Computed values

According to HSE06 hybrid DFT, SrInO6I (space group P312) has a calculated electronic band gap of 4.21 eV. According to r2SCAN meta-GGA, triclinic Sr2MoO5 (space group P1) has a pressure coefficient of the band gap dE_g/dP of -42.0 meV/GPa, a calculated band gap volume deformation potential of 2.38 eV, a calculated derivative of the smallest direct gap with respect to ln V of 1.81 eV and a bulk modulus of 56.7 GPa. According to HSE06 hybrid DFT, the (110) surface of Pb2CdO2Cl2 (space group C2/m) (ending in Cl over PbO, from the bulk band edges) has an E_vac − E_VBM of 6.97 eV. At the r2SCAN meta-GGA level, the (201) facet of monoclinic Hf4ZrC4 (space group C2/m) shows a work function φ of 3.35 eV. At the r2SCAN+rVV10 level, orthorhombic ordered LaSb0.75As0.25 (space group Cmmm) shows a real part ε1 of the complex permittivity for 633 nm light of 8.2 and an optical dielectric constant (imaginary part, 633 nm) of 8.6. According to WC, tetragonal InAl2PAs2 (space group I-4m2) (P = 1 GPa) has a calculated electronic band gap of 1.18 eV. According to r2SCAN+rVV10 with HSE06 band edges, an InF3 (01-12)/Ga2AsP (100) [zincblende (110)] junction has a valence band discontinuity ΔEv (positive if higher in InF3) of -5.17 eV and a conduction band discontinuity ΔEc (positive if higher in InF3) of -0.497 eV. At the r2SCAN meta-GGA level, tetragonal AgIn5S4Se4 (space group P-42m) shows an effective mass of electrons of 0.17 m0. At the r2SCAN meta-GGA level, Ta4Rh5Ir (space group P-1) shows a plasma energy of 3.29 eV, a Fermi-surface rms average of vF of 3.02 ×10⁵ m/s, a figure of merit ρ0λ of 15.6 ×10⁻¹⁶ Ω m², a lowest free-carrier plasma energy of 2.94 eV, a largest principal plasma frequency of 3.72 eV and a resistivity × MFP along the best axis of 12.6 ×10⁻¹⁶ Ω m². According to HSE06 hybrid DFT, CrTa2O6 (space group P21/c) has an optical dielectric constant of 5.63, a refractive index of 2.37, a birefringence magnitude of 0.043, a reflectivity below the band gap of 0.166 and an electronic part of the polarisability (αel) of 15.1 Å³ per formula unit. According to r2SCAN meta-GGA, monoclinic Zr2V3Si4 (space group P2_1/c) has a principal EFG component Vzz at the Zr site of -1.73 ×10²¹ V/m², an asymmetry parameter η of the Zr EFG tensor of 0.08, a Zr NQCC (absolute value) of 7.37 MHz and a highest-frequency Zr NQR line of 2.21 MHz. According to r2SCAN with HSE06 band edges, a Se monovacancy (V_Se) in monoclinic Cu2Al2Se3S (space group C2) (Wyckoff site 2a, x = 0, y = 0.73, z = 0) has a number of unpaired spins in charge state +2 of 0.00, a number of unpaired spins in charge state 0 of 0.00, a number of unpaired spins in charge state -1 of 1 and a number of unpaired spins in charge state -2 of 0.00. According to HSE06 hybrid DFT, orthorhombic ordered Mg0.75Zn0.25O (space group Pmmm) has a calculated electronic band gap of 4.88 eV. At the HSE06 hybrid DFT level, Ba3SrCo4O12 (space group Pm) shows a max abs(m) in Co atomic spheres of 0.99 μB. According to rVV10, an atomically thin sheet of monoclinic ordered MoS1.5Te0.5 (space group P2/m) (N = 3 layers) has a cleavage energy of 0.49 J/m². According to DFT (PBEsol), hexagonal Mo2Co3Cu (space group P-6m2) (remark: doubtful; without LO-TO splitting) has a highest-frequency Γ mode without LO–TO splitting of 287 cm^-1.